{"compound": "monoclinic Rb3BS3", "space_group": "P21/c, No. 14", "method": "r²SCAN+rVV10", "E_f [eV atom⁻¹]": -1.23}